verbeekite (PdSe2) | r2SCAN shifted to the HSE06 gap | refractive index at 589 nm at 7° to the c axis 4.31 | refractive index along the b axis at 589 nm 5.38 | n (λ = 589 nm, E nearly ⊥ bc) 5.78
IrPdSe4 (P2/m) | r2SCAN+rVV10 | spectral extent of optical hyperbolicity 0.00 eV | ⟨ε_2^inter⟩ (800–2500 nm) 32
Sc3AgC (R-3c) | r2SCAN | theoretical energy band gap 0.0 eV
Li2N2Ti (P-3m1), +2.4% uniaxial strain parallel to [1-100] | LDA+U | theoretical energy band gap 1.3 eV
AgO2Sc (P63/mmc) | r2SCAN | average volume per atom 14 Å³ per atom
W3MoSe6S2 (P3m1) | r2SCAN+rVV10 | average volume per atom 20 Å³ per atom
C2Ge2Pb3Sn (Pmm2) | r2SCAN | lowest Γ-point phonon frequency excluding acoustic modes (imaginary reported as negative) 31.03 1/cm
Co2Si3 (P-3m1) | r2SCAN | reflectivity for light of wavelength 450 nm 43 % | reflectivity for light of wavelength 550 nm 45 % | reflectivity for light of wavelength 633 nm 44 % | reflectivity for light of wavelength 650 nm 45 %
BaLaMgO6Ta (F-43m), electrons in the conduction band | r2SCAN with spin–orbit coupling (remark: The electrons are so heavy that they may hop rather than move in bands, which the calculation assumes) | peak thermoelectric power factor per relaxation time at 300 K 3.9 ×10¹⁰ W/(m K² s) | peak thermoelectric power factor per relaxation time at 600 K 2.9 ×10¹⁰ W/(m K² s) | peak thermoelectric power factor per relaxation time at 900 K 2.4 ×10¹⁰ W/(m K² s)
NiPdSe (Pnma) | r2SCAN | electric field gradient V_zz at Ni -2.62 ×10²¹ V/m² | electric field gradient asymmetry η at the nickel nucleus 0.30 | Ni NQCC (absolute value) 10.3 MHz | highest zero-field quadrupole resonance frequency of the Ni nuclei 5.21 MHz | electric field gradient V_zz at Se 6.31 ×10²¹ V/m² | electric field gradient asymmetry η at the selenium nucleus 0.13
BaGa2LaPd2 (P-3m1), Au replacing Pd (Au_{Pd}), on 1 of 8 sublattice sites | HSEsol | density of states N(E) averaged over approximately E_F ± 0.4 eV 0.647 states/eV per atom
LiBO2 (I-42d), Li vacancy | r2SCAN with HSE06 band edges | (0/-) charge transition level above the VBM 1.97 eV | (0/-) charge transition level below the CBM 7.24 eV
Mg4Pt15Sn (P4/mmm) | r2SCAN | 400–700 nm absorption cross section per volume of a sphere in water in the small-particle limit 12 μm²/μm³ | 700–1350 nm absorption cross section per volume of a sphere in water in the small-particle limit 4.2 μm²/μm³
PrNi2Sb2 (P4/nmm), (101) surface, no spin | r2SCAN | γ_surf 1.0 J/m2
Na2SiO3 (Cmc21) | derived from AMSET without the carriers' screening of phonons (r2SCAN's bands fitted to HSE06's, with spin-orbit coupling), and from the phonons' Boltzmann equation (r2SCAN) | maximum p-type thermoelectric figure of merit at 600 K (κ_L scaled from 300 K) 0.0288
Ba7Sr16MgFe16N32 (P1) | r2SCAN | theoretical density 4.60 g/cc | energy above the convex hull of competing phases 44 meV atom⁻¹ | crystal binding energy relative to isolated atoms 4.44 eV per atom
Ir6Mn2Rh (C2/m) | r2SCAN | electric field gradient V_zz at Mn 0.87 ×10²¹ V/m² | electric field gradient asymmetry η at the manganese nucleus 0.39 | Mn NQCC (absolute value) 6.95 MHz | highest zero-field quadrupole resonance frequency of the Mn nuclei 2.03 MHz | electric field gradient V_zz at Rh 1.67 ×10²¹ V/m²
Ca2LaSrTe4 (P2/m) | r2SCAN+rVV10 | shortest Ca–Te distance 3.16 Å | shortest La–Te distance 3.25 Å | shortest Sr–Te distance 3.28 Å
Al5FeIr4 (P4/mmm) | r2SCAN | average atomic basin volume of iron from Bader analysis 17.7 Å³ | average atomic basin volume of iridium from Bader analysis 22.6 Å³ | average atomic basin volume of aluminum from Bader analysis 4.4 Å³
Cr2NiIr (P4/mmm) | r2SCAN | mean atoms-in-molecules (AIM) charge on Cr 0.79 e | mean atoms-in-molecules (AIM) charge on Ni -0.33 e | mean atoms-in-molecules (AIM) charge on Ir -1.24 e
F6KMoNa (P-31c) | r2SCAN+U | mean atoms-in-molecules (AIM) charge on K 0.92 e | mean atoms-in-molecules (AIM) charge on Na 0.91 e | mean atoms-in-molecules (AIM) charge on Mo 2.62 e | mean atoms-in-molecules (AIM) charge on F -0.74 e
AuSn(10-11) [P63/mmc]/GaAs(110) [F-43m] | r2SCAN+rVV10 | shortest distance across the interface 2.49 Å | interfacial dipole energy -0.07 eV
CdBe2S3 (Cmc21), P on S's site | the study of a defect (r2SCAN+rVV10, along one configuration coordinate) | acceptor-related photoluminescence bandwidth (room temperature) 0.38 eV | Huang-Rhys factor of the defect 9.5
CoGeNi3Si (P3m1), under 3 GPa | r2SCAN | ΔV/V_0 -1.336 %
Ba3In3Zn2 (Cmcm) | r2SCAN | ρλ along the worst axis 48.8 ×10⁻¹⁶ Ω m²
CoIrLa2O6 (P21/c) | r2SCAN+U | average volume per atom 13 Å³ per atom
CoHf4P (P4/mcc), -1.5% uniaxial strain parallel to [001] | LAK | theoretical energy band gap 0.0 eV
AgCa2IrN (P4/mmm) | r2SCAN | CIE 1976 lightness 77 | CIELAB a* (+ red, − green) 1 | CIELAB yellow-blue coordinate b* -1 | colour coordinate C* (CIELAB) 1
PaAs(100) [Fm-3m]/LiAlSi(110) [F-43m] stack | r2SCAN+rVV10 with HSE06 band edges (remark: this method failed a lab check: a barrier's change between two metals on one substrate) | Schottky barrier to the conduction band 0.23 eV | Schottky barrier to the valence band 0.23 eV
Bi2Cl8Hg3S2 (C2/m) | HSE06 | formation energy from the elements -0.8 eV per atom
CaH4N12P6 (Cmce) | r2SCAN | highest phonon frequency ω_max 3433 1/cm | zone-center wavenumber ν_LO of the highest longitudinal mode 3418 1/cm | phonon band center 796 1/cm | Debye temperature from the mean phonon frequency 1527 K | maximum phonon gap 2017 1/cm | zero-point energy 148.0 meV atom⁻¹
Ba2Pt2Pd2Sb3 (I-4m2) | r2SCAN | theoretical energy band gap 0.0 eV